Computed values

Crystal & Symmetry & Case & Functional & Result \\
\hline
Zn4Ta2O9 & P-3c1 & (10-11) surface, ending in O (out of 3 O) over Zn (out of Zn2Ta), O, 2 O, ZnTa (out of Zn2Ta), 2 O (out of 3 O) and Zn2Ta & r2SCAN & O surface-atom displacement along the outward normal, referenced to the slab center -0.11 Å \\
Nb6Mo5Fe & Immm & - & r2SCAN & modulus of rigidity (G) 76.5 GPa; E 204 GPa; Poisson's ratio 0.34; density 9.23 g cm⁻³; bulk modulus B 209 GPa; universal anisotropy factor A_U 0.69 \\
monoclinic Na3Y2PaSe6 & C2/m & - & HSE06 & calculated band gap E_g 0.00 eV \\
orthorhombic TlMoO2(PO4) & Fddd & - & r2SCAN & Tl 6s electron count per atom (filled states) 1.9; band center ε_6s − E_VBM of occupied Tl states -1.93 eV; Tl 6p electron count per atom (filled states) 0.4; band center ε_6p − E_VBM of occupied Tl states -2.76 eV; Mo 4d electron count per atom (filled states) 3.4; band center ε_4d − E_VBM of occupied Mo states -4.08 eV \\